DFT results

Within SG4, In$_4$NP$_2$As (#6) is found to have a volume of 23.0 Å³/atom. Within GGA-PBEsol, LaCoAs (I41md) is found to have a volume of 19.6 Å³/atom.